SevenNet-l3i5 (machine-learned potential) run on CoAu2CuSn4 intermetallic (#10) finished: volume of the conventional unit cell (Z = 1) = 165.4 Å³